[PET-MAD-S 1.6 (machine-learned potential)] Zr₂LaNaO₆ (P4/mmm, no. 123): volume per atom = 14.0 Å³/atom
[hybrid DFT (HSE06)] K₂ZrB₂O₆ (R3̄m, no. 166), vacant B site: ε(2+/+) − Ev = 0.52 eV, Ec − ε(2+/+) = 4.78 eV, ε(+/−) − Ev = 2.03 eV, Ec − ε(+/−) = 3.27 eV, ε(−/3−) − Ev = 2.56 eV, Ec − ε(−/3−) = 2.74 eV
[DFT (r2SCAN)] Sr4MnAs4 (P42/nmc): volume per atom = 29.3 Å³/atom
[r²SCAN+rVV10] C₁₃H₁₇ClN₄O₃ (P1̄, no. 2): ⟨q_Bader⟩(C) = 0.33 e, ⟨q_Bader⟩(H) = 0.12 e, ⟨q_Bader⟩(O) = -0.71 e, ⟨q_Bader⟩(N) = -0.83 e, ⟨q_Bader⟩(Cl) = -0.77 e
[r²SCAN + SOC] FeMnScSi₂ (I4̄m2, no. 119): net spin magnetization = 0.68 T
[r²SCAN+rVV10] OsLiCsCl₆ (P312, no. 149): size of the spin moment per osmium atom with spin-orbit interaction included = 1.10 μB, total spin moment M_spin with spin–orbit coupling (SOC) = 1.86 μB per formula unit
[r²SCAN+rVV10] SnAcTlCl₆ (P4₂nm, no. 102): principal EFG component Vzz at the Tl site = 4.07 ×10²¹ V/m², EFG asymmetry (Tl) = 0.02, principal EFG component Vzz at the Ac site = 11.2 ×10²¹ V/m², EFG asymmetry (Ac) = 0.64, principal EFG component Vzz at the Sn site = -1.71 ×10²¹ V/m², EFG asymmetry (Sn) = 0.61
[r²SCAN + SOC] CoFe₁₄Mn (Cmmm, no. 65): magnetic hardness parameter = 0.10, net spin magnetization = 2.60 T
[HSE06 + SOC] TiSnGeO6 (P-31c), holes: peak τ-scaled power factor σS²/τ at 600 K = 29 ×10¹⁰ W/(m K² s), peak τ-scaled power factor σS²/τ at 900 K = 38 ×10¹⁰ W/(m K² s)
[WC] Ag3Sn (Imm2): mean density of states in a window of roughly ±0.4 eV centred on EF = 0.278 states/eV per atom
[DFT (r2SCAN)] BiCrF6 (R-3): net magnetic moment μ = 0.38 μ_B/atom
[DFT (r2SCAN)] Mo₂VB₂ (Cmmm, no. 65): interband part of Im ε(ω) at a photon energy of 0.5 eV = 62, interband part of Im ε(ω) at a photon energy of 0.75 eV = 46, interband part of Im ε(ω) at a photon energy of 1 eV = 39, interband part of Im ε(ω) at a photon energy of 1.25 eV = 37, interband part of Im ε(ω) at a photon energy of 1.5 eV = 30, interband part of Im ε(ω) at a photon energy of 2 eV = 21
[hybrid DFT (HSE06)] amorphous Al₂SiO₅, electrons trapped by the film itself, average over sites (remark: this method missed its lab check; a learned potential made the glass; HSE06 spreads holes too much in silica): E_vert(-1→0) referenced to the valence band maximum = 3.57 eV, Ec − E_vert(-1→0) = 2.16 eV, E_vert(-2→-1) referenced to the valence band maximum = 2.30 eV, Ec − E_vert(-2→-1) = 3.41 eV
[DFT (r2SCAN)] Co₈Pd (I4/mmm, no. 139), biaxially strained by +3% in the (001) plane: lattice strain perpendicular to the (001) planes = -3.831 %
[r²SCAN with HSE06's shift] amorphous Si₂₄.₈Zn₈.₆Ca₄.₁O₆₂.₄ (remark: a learned potential made the glass): calculated Tauc gap = 5.149 eV, real part of the refractive index at 633 nm = 1.576
[DFT (r2SCAN)] Al₆PtTb₂Si₄ (R3̄m, no. 166): ρ = 5.16 g cm⁻³, formation energy ΔEcp relative to the most competing phases = -16 meV per atom, electronic DOS g(EF) = 0.21 per eV per atom